DFT results

fcc Fe (space group Fm-3m, no. 225) by MACE-MPA-0 (machine-learned potential) (remark: not the ground state) => unit cell volume 41.18 Å³, number of atoms in the cell 4
SrFe12O19 (space group P6_3/mmc, no. 194) by PBE0 => unit cell volume 689.3 Å³, number of atoms in the cell 64
Au3Mg2Zn (space group P-3m1, no. 164) by GGA-PBEsol => unit cell volume 99.16 Å³, number of atoms in the cell 6
Pb2NbSnO6 (space group I4/m, no. 87) by GGA-PBEsol => unit cell volume 274.5 Å³, number of formula units Z 2